Formula	Space group	Theory	Wavenumber of the lowest-lying optical phonon at the Brillouin zone centre (negative if imaginary) [1/cm]	Direction-averaged CLTE at room temperature [10⁻⁶/K]	Mode-averaged Grüneisen parameter at room temperature	Molar heat capacity at constant pressure and 300 K [J/(mol K)]	Entropy S at T = 298.15 K [J/(mol K)]
SnCSi6	P-42m	PET-OMAD-S (machine-learned potential)	76.58	3.338	0.526	161.12	174.64
ScGa2AlN4	P2/m	r2SCAN meta-GGA	116.6	9.912	2.211	152.88	132.40
Lu2PtPd	Fm-3m	PET-OMAD-S (machine-learned potential)	66.62	13.52	2.268	101.04	198.64
GeSi4C5	I-4	PET-OMAD-S (machine-learned potential)	272.5	2.659	0.735	143.3	97.78